- Pd$_{2}$TeSe$_{6}$ (space group #162): SevenNet-l3i5 (machine-learned potential) cell volume V 199.4 Å³, number of formula units Z 1
- HfTi$_{2}$In (space group #47): HSE06 volume of the conventional unit cell (Z = 1) 77.93 Å³, volume per atom 19.48 Å³
- Li2Mn2PN (space group P4mm): r²SCAN+rVV10 cell volume (Z = 1) 77.64 Å³
- CO2 (space group R-3c): r²SCAN+D3(BJ) (remark: doubtful) volume of the unit cell (hexagonal axes, 72 atoms) 1002 Å³
- Ta$_{2}$NbGaB$_{4}$ (space group #156): r²SCAN volume of the conventional unit cell (Z = 1) 89.36 Å³
- Y$_{2}$TaNbPb$_{2}$ (space group #115): MS1 unit cell volume 145.5 Å³, number of formula units Z 1
- MnAu$_{2}$ (space group #139): r²SCAN volume of the unit cell 100.4 Å³, number of formula units Z 2, volume per atom 16.74 Å³
- HfZrN2 (space group P4/mmm): PET-MAD-S 1.6 (machine-learned potential) cell volume V 47.57 Å³, number of formula units Z 1, volume per atom 11.89 Å³
- Sr$_{2}$NiPaO$_{6}$ (space group #12): r²SCAN+U volume of the unit cell 272.0 Å³, number of atoms in the cell 20
- PaO$_{2}$Br (space group #63): r²SCAN+rVV10 conventional cell volume (16 atoms) 340.3 Å³, volume per atom 21.27 Å³
- Al4SnSiTe2 (space group I-4): WC cell volume V (16 atoms) 448.2 Å³
- ThCr2Si2-type BaCo$_{2}$As$_{2}$ (space group #139): r²SCAN conventional cell volume (10 atoms) 197.7 Å³, volume per atom 19.77 Å³
- Hf$_{2}$ZrN$_{2}$ (space group #166): optB86b-vdW volume of the conventional unit cell (hexagonal axes) 209.7 Å³, number of atoms in the cell 15
- ZrCuAl$_{4}$ (space group #67): EAM (force field) (remark: doubtful: it relaxed to a cell whose proportions differ from the given one's by over 8%) volume of the unit cell 447.2 Å³, number of atoms in the cell 24
- Pb2NbSe2 (space group R3m): r²SCAN+rVV10 unit cell volume (hexagonal axes) 380.7 Å³, number of atoms in the cell 15
- α-iron disilicide: r²SCAN unit cell volume (3 atoms) 36.75 Å³, volume per atom 12.25 Å³
- SrMg2Ga2N4 (space group P4/m): r²SCAN cell volume V (Z = 2) 230.4 Å³, volume per atom 12.80 Å³
- MnFeSe2 (space group P-3m1): r²SCAN unit cell volume (Z = 1) 74.40 Å³, volume per atom 18.60 Å³
- HfTaV$_{4}$ (space group #216): r²SCAN+D3(BJ)-ATM volume of the conventional unit cell 367.9 Å³, number of formula units Z 4
- In$_{3}$P$_{2}$Sb (space group #8): PBEsol unit cell volume (24 atoms) 676.9 Å³
- MoCo2B4 (space group Immm): PBEsol volume of the unit cell 112.3 Å³, number of formula units Z 2, volume per atom 8.018 Å³
- Ba$_{3}$Ru(CN)$_{3}$ (space group #176): r²SCAN conventional cell volume (Z = 2) 431.4 Å³, volume per atom 21.57 Å³
- BiPd$_{2}$O$_{4}$ (space group #88): r²SCAN+rVV10 unit-cell volume (Z = 4) 344.1 Å³
- TiZrO$_{4}$ (space group #166): PBEsol unit cell volume (hexagonal axes, 18 atoms) 179.8 Å³